Simulation summary

[r²SCAN] Sc4C2ON [I-4m2]: average net Bader charge per Sc atom = 1.80 e, average net Bader charge per C atom = -1.95 e, average net Bader charge per O atom = -1.47 e, average net Bader charge per N atom = -1.85 e
[r2SCAN + SOC] CaGaSbO5 [C2/c], holes: S at carrier concentration 1e+18 cm⁻³ and T = 900 K = 798 μV/K, S at carrier concentration 1e+19 cm⁻³ and T = 900 K = 600 μV/K, S at carrier concentration 1e+20 cm⁻³ and T = 900 K = 402 μV/K, S at carrier concentration 1e+21 cm⁻³ and T = 900 K = 206 μV/K
[r2SCAN+U] Co2As2O5 [P-1]: bulk elastic modulus = 47 GPa
[r2SCAN+rVV10] ZnGeAs2 [P-4m2]: mass per unit volume = 5.37 g/cm3, signed distance to the hull of all other phases (positive above) = 27 meV per atom, atomization energy per atom = 3.16 eV per atom [experiment: ZnGeAs2 (chalcopyrite, I-42d): density = 5.32 g/cm³]